DFT results

Within r2SCAN+rVV10, Cs<sub>2</sub>CaGeBr<sub>6</sub> (Fm-3m, #225) is found to have a V<sub>zz</sub> at the Cs nucleus of 0.00 ×10²¹ V/m², a V<sub>zz</sub> at the Ca nucleus of 0.00 ×10²¹ V/m², a V<sub>zz</sub> at the Ge nucleus of 0.00 ×10²¹ V/m², a V<sub>zz</sub> at the Br nucleus of 17.6 ×10²¹ V/m², a Br-site field-gradient asymmetry parameter of 0.00 and a size of the Br NMR quadrupolar coupling C<sub>Q</sub> of 131 MHz.